Calculated properties

Calculations on cubic MnCo2Sn in Fm-3m with hybrid DFT (HSE06) yield a total magnetic moment of 5.86 μB/formula unit.
Calculations on tetragonal CdCuO2 in I-42d with r²SCAN+rVV10 (remark: another spin order may be lower) yield a total magnetic moment of 1.00 μB per formula unit.